r2SCAN with spin–orbit coupling predicts that tetragonal Ag3InGa2Se6 (space group I-4) (remark: The undoped crystal's own electrons and holes change the coefficient by 10 μV/K or more up to 10¹⁹ per cm³ at 900 K, and the second set's often at heavier doping and lower temperature too. Those values, of which some even have their sign reversed, hang on the gap, and on giving electrons and holes the same relaxation time. r2SCAN usually makes a gap too narrow. HSE06 gives these bands a gap of 1.21 eV) has an intrinsic Seebeck coefficient at 600 K of -460 uV/K and an intrinsic Seebeck coefficient at 900 K of -327 uV/K. r2SCAN meta-GGA gives TiMo2AlC2 (space group P63/mmc) a B0 of 233 GPa. r2SCAN meta-GGA predicts that orthorhombic BeZn3Se3Te (space group Pmm2) has a volume per atom of 22.7 A^3/atom. r2SCAN+rVV10 predicts that ZnWO4 (space group C2/c) has a Zn root mean square displacement (1D RMSD) at 298 K of 0.096 angstrom, a W root mean square displacement (1D RMSD) at 298 K of 0.070 angstrom and an O root mean square displacement (1D RMSD) at 298 K of 0.092 angstrom. HSE06 with spin–orbit coupling gives valence-band holes in cubic bismuth(III) carbonate (space group I213) a thermopower at 300 K for a doping level of 1e+18 cm⁻³ of 587 uV/K, a thermopower at 300 K for a doping level of 1e+19 cm⁻³ of 391 uV/K, a thermopower at 300 K for a doping level of 1e+20 cm⁻³ of 211 uV/K and a thermopower at 300 K for a doping level of 1e+21 cm⁻³ of 92 uV/K. r2SCAN meta-GGA gives orthorhombic SrCaAl (space group Cmcm) a ratio of absorption cross-section to particle volume for a small sphere suspended in water at wavelengths of 400 to 700 nm of 43 μm²/μm³ and a ratio of absorption cross-section to particle volume for a small sphere suspended in water at wavelengths of 700 to 1350 nm of 7.8 μm²/μm³. r2SCAN+U gives rhombohedral perovskite LaCuO3 a heat of formation of -2.27 eV/atom. r2SCAN meta-GGA predicts that tetragonal Ni2RhPtSi2 (space group P4mm) (remark: metallic, and in good metals electrons carry most of the heat) has a ratio of bulk modulus to shear modulus of 2.87, a longitudinal wave velocity of 5.71 km/s, a transverse speed of sound of 2.79 km/s, a mean sound speed of 3.13 km/s, a Debye temperature θD of 404 K and a minimum lattice contribution to the thermal conductivity of 1.2 W/m-K.